DFT results

Calculations on Fe1 O8 Pt2 Sb1 (Cmmm, orthorhombic) with r²SCAN+U yield a magnetic moment per formula unit of 0.00 μB.

Calculations on K1 O12 Pb4 V3 (P6₃, hexagonal) with r²SCAN+U yield a magnetic moment per formula unit of 0.00 μB.

Calculations on Mn5 Rh4 Te4 (P4̄3m, cubic) with r²SCAN+rVV10 (remark: the magnetic order is undecided) yield a magnetic moment per formula unit of 13.21 μB.

With r²SCAN+rVV10, we obtain for Li2 O3 Pd1 (C2/m, monoclinic) a magnetic moment per formula unit of 0.00 μB.

Calculations on Hf1 La2 Te5 (Pnma, orthorhombic) with r²SCAN+rVV10 yield a magnetic moment per formula unit of 0.00 μB.

Calculations on iron(III) telluride (R3̄, rhombohedral) with LDA (remark: another spin order may be lower) yield a magnetic moment per formula unit of 2.02 μB.

With r²SCAN+rVV10, we obtain for calcium metasilicate (P2₁/c, monoclinic) a magnetic moment per formula unit of 0.00 μB.

Calculations on Na2 O11 Ti5 (C2/m, monoclinic) with PBEsol yield a magnetic moment per formula unit of 0.00 μB.

Calculations on AgMg2GaSe4 (I-42m) with r²SCAN yield a magnetic moment per formula unit of 0.00 μB.

Calculations on Ca1 I6 Mg2 (P3̄1m, trigonal) with r²SCAN yield a magnetic moment per formula unit of 0.00 μB.

With vdW-DF3-opt2, we obtain for Be2 Cd1 Te4 Zn1 (I4̄, tetragonal) a magnetic moment per formula unit of 0.00 μB.

With r²SCAN-L, we obtain for La3Fe2O7 (I4/mmm) (remark: another spin order may be lower) a magnetic moment per formula unit of 7.14 μB.

With r²SCAN, we obtain for BaGe2O5 (Cmce) a magnetic moment per formula unit of 0.00 μB.

Calculations on Li1 Mg2 Sc1 Sn2 (P4̄m2, tetragonal) with r²SCAN yield a magnetic moment per formula unit of 0.00 μB.

Calculations on Ag1 F5 O1 Te1 (P1̄, triclinic) with r²SCAN yield a magnetic moment per formula unit of 0.00 μB.

With r²SCAN, we obtain for Bi3W2SbO12 (P1) a magnetic moment per formula unit of 0.00 μB.

With r²SCAN, we obtain for Pt3 Si1 Zr1 (Cmcm, orthorhombic) a magnetic moment per formula unit of 0.00 μB.

Calculations on SbMnO3 (I4mm) with LDA yield a magnetic moment per formula unit of 0.01 μB.

With r²SCAN+rVV10, we obtain for Cl6 Cs3 Ru1 (C2/m, monoclinic) a magnetic moment per formula unit of 1.0 μB.

With r²SCAN+U+rVV10, we obtain for Fe1 Mn1 O4 Sr2 (I4̄2m, tetragonal) a magnetic moment per formula unit of 0.00 μB.

With r²SCAN, we obtain for Mn1 O4 Sn2 (P4₂/mbc, tetragonal) (remark: not the ground state) a magnetic moment per formula unit of 3.00 μB.

Calculations on N3 V1 Zr2 (C2/m, monoclinic) with LDA+SOC yield a magnetic moment per formula unit of 0.33 μB.

With r²SCAN, we obtain for Ca13Pb2Ti15Tc2O48 (P1) a magnetic moment per formula unit of 6.00 μB.

With PBE, we obtain for PtFeCo6 (Fm-3m) (remark: another spin order may be lower) a magnetic moment per formula unit of 13.01 μB.